Crystal, Space group, Method, Result
moganite (SiO2), C2/c, DFT-r2SCAN, unit cell volume (Z = 12) 455.3 Å³
MoIr, P4/mmm, MS-B86bl, unit cell volume 29.22 Å³; number of atoms in the cell 2
Ta₂Ni₃Rh₃, Amm2, DFT-r2SCAN, unit cell volume 212.8 Å³; number of atoms in the cell 16
AsP₂S₆, P3̄1m, r2SCAN+D3(BJ), unit cell volume (9 atoms) 169.5 Å³; volume per atom 18.83 Å³